Computed values

formula & symmetry & case & theory & remark & result \\
\hline
Pt2Pd3Si4 & P3m1 & - & WC & - & electronic DOS in a window of about ±0.2 eV centered on the Fermi energy 0.411 states/eV per atom \\
Cu1 La3 S7 Si1 & P6$_{3}$ & copper vacancy defect & HSE06 hybrid DFT & further charges may be stable & (-1/+1) level relative to the valence band maximum 0.37 eV; (-1/+1) level's depth below the conduction band minimum 2.30 eV \\
Ag1 Au1 In4 & P$\bar{6}$m2 & - & GGA-PBEsol & - & volume 22.1 Å3/atom \\
Mo1 Nb2 Ti6 & P$\bar{3}$m1 & - & r2SCAN meta-GGA & - & intraband plasma frequency 3.64 eV; rms band velocity at the Fermi level 2.64 ×10⁵ m/s; ρλ 10.7 ×10⁻¹⁶ Ω m²; minimum unscreened plasma frequency 3.57 eV; plasma frequency along the direction where it is highest 3.79 eV; resistivity–mean free path product along the best axis 10.5 ×10⁻¹⁶ Ω m² \\
RbLi4Ag3F12 & Im-3 & - & r2SCAN meta-GGA & - & closest Ag–F contact distance 2.05 Å; closest Li–F contact distance 2.05 Å; closest Rb–F contact distance 2.81 Å \\
Hf2ZrFe2Pd2As4 & Pm & - & r2SCAN meta-GGA & - & Hf 5d orbital occupancy per atom 3.1; occupied Hf 5d band centre relative to E$_{F}$ -3.18 eV; Zr 4d orbital occupancy per atom 3.1; occupied Zr 4d band centre relative to E$_{F}$ -2.96 eV; Fe 3d orbital occupancy per atom 6.8; occupied Fe 3d band centre relative to E$_{F}$ -2.74 eV \\
B2 Be1 Na2 O5 & C2/c & - & r2SCAN meta-GGA & - & average on-site IFC (Na) 57 N/m; average on-site IFC (Be) 265 N/m; average on-site IFC (B) 661 N/m; average on-site IFC (O) 380 N/m \\
Mo1 Nb1 S4 & Amm2 & - & rVV10 & - & volume 19.3 Å3/atom \\
B3 Co10 Sn1 & Fm$\bar{3}$m & - & r2SCAN meta-GGA & - & shear modulus G 82 GPa \\
Mg2 O4 Pb1 & Fd$\bar{3}$m & lithium atom occupying a magnesium lattice site & r2SCAN, against HSE06's band edges & - & position of the defect's donor level below E$_{CBM}$ 1.27 eV; E$_{A}$ − E$_{V}$ 0.97 eV; deepest defect energy level (above the VBM or below the CBM, whichever is closer) 0.97 eV \\
Co1 Pd2 Se4 & C2/m & - & r2SCAN meta-GGA & - & bulk resistivity times mean free path along the axis where the product is largest 21.6 ×10⁻¹⁶ Ω m²; transport spin polarization P$_{t}$ 24 % \\
α-LiNbWO$_{6}$ & - & - & r2SCAN meta-GGA & - & largest linear electro-optic coefficient 56.4 pm/V; maximum electro-optic figure of merit n³r 586 pm/V; largest electro-optic n³r normalised to the permittivity along the field 4.45 pm/V \\